At the DFT (r2SCAN) level, germanium replacing silicon at the interface between NiSi₂(001) and Si(001) (1.69×10¹⁴ cm⁻²) (remark: an idealized interface; this method failed its lab check) shows an energy relative to the main interface site (in place of Si, in the interior of Si) of 0.00 eV, an energy relative to the main interface site (in place of Si, in the seventh atomic layer of Si) of 0.00 eV, an energy relative to the main interface site (in place of Si, in the third atomic layer of Si) of 0.00 eV, an energy relative to the main interface site (in place of Si, in the second atomic layer of Si) of 0.13 eV, an energy relative to the main interface site (in place of Si, in the first atomic layer of Si) of 0.28 eV and an energy relative to the main interface site (in place of Si, in the interior of NiSi2) of 0.56 eV.

At the r²SCAN+rVV10 shifted to the HSE06 gap level, Sn₂SiS₄ (P2₁/c, monoclinic) shows a refractive index at 589 nm (along b) of 2.94, a refractive index at 589 nm (at 8° from a) of 2.95 and a refractive index at 589 nm (nearly perpendicular to the ab plane) of 3.11.

At the DFT (r2SCAN) level, ScMgRhAu (F4̄3m, cubic) shows a plasma frequency of 6.72 eV, a rms Fermi velocity of 7.25 ×10⁵ m/s and a resistivity times mean free path of 8.30 ×10⁻¹⁶ Ω m².

At the r²SCAN+rVV10 and HSE06 level, TiMoTe3F (P3m1) shows an elastic constant (C11) of 128 GPa, an elastic constant (C12) of 36.8 GPa, an elastic constant (C13) of 15.3 GPa, an elastic constant (C33) of 42.5 GPa, an elastic constant (C44) of 15.5 GPa and an elastic constant (C14) of 3.3 GPa.

At the DFT (r2SCAN) level, PtSi₂O₆ (P4₂/mnm, tetragonal) shows a net magnetic moment of 0.00 μB/atom.

At the DFT (r2SCAN) level, VPt₁₂In₃ (P4/mmm, tetragonal) shows a formation energy of -0.47 eV/atom.

According to DFT (r2SCAN), Nb₃Rh₂Au (P4/mmm, tetragonal) has an absorption of a small sphere in water (400 to 700 nm) of 12 μm²/μm³ and an absorption of a small sphere in water (700 to 1350 nm) of 3.9 μm²/μm³.

According to DFT (r2SCAN), CaZnSbF (P4/nmm, tetragonal) has a quadrupole coupling size (Zn) of 3.24 MHz, a highest NQR line (Zn) of 0.971 MHz, a field gradient Vzz (Sb) of 4.44 ×10²¹ V/m², a field gradient's asymmetry (Sb) of 0.00, a quadrupole coupling size (Sb) of 58.3 MHz and a highest NQR line (Sb) of 17.5 MHz.

At the r²SCAN+rVV10 shifted to the HSE06 gap level, NbOBr2 (C2) shows a refractive index at long wavelengths of 2.38, an electronic permittivity of 5.64, a refractive index at 589 nm of 2.60, a birefringence at long wavelengths of 0.405, a birefringence at 589 nm of 0.649 and an onset of direct absorption at 1 per μm of 2.11 eV.

According to DFT (r2SCAN), KCaPO₄ (Pnma, orthorhombic) has an electron density of states mass of 0.59 m_e, an effective density of conduction states at 300 K of 1.1e+19 per cm³, a distance to the next conduction band of 0.72 eV, a hole mass of 3.5 m_e, a hole density of states mass of 3.7 m_e and an effective density of valence states at 300 K of 1.8e+20 per cm³.

At the SevenNet-l3i5 (machine-learned potential) level, ordered Sc₄CNSe₁.₅S₀.₅ (C2/m, monoclinic) ((001)-plane biaxial strain: -1.5%) shows a volume of 15.5 Å³/atom.

According to DFT (r2SCAN), PrY₃S₆ (P2₁/m, monoclinic) (remark: 4f levels left out) has an energy above hull of 0.0 meV/atom and a density of 4.16 g/cm³.

According to DFT (r2SCAN), ordered Hf₀.₂Ti₀.₈In (P4/mmm, tetragonal) has a volume of 19.7 Å³/atom.

According to LAK, Pb₂CuAuO₄ (P4/mmm, tetragonal) has a density of states within about 0.2 eV of the Fermi level of 0.409 states/eV per atom.

According to r²SCAN+rVV10, K₂Au₂USe₄ (C2/m, monoclinic) has a mean electron effective mass of 2.10 m_e.

According to r²SCAN+rVV10, Ac4Bi2N2S (C2/m) has an interband ε2 (0.5 eV) of 2.2, an interband ε2 (0.75 eV) of 2.0, an interband ε2 (1 eV) of 2.2, an interband ε2 (1.25 eV) of 3.2, an interband ε2 (1.5 eV) of 2.9 and an interband ε2 (2 eV) of 4.0.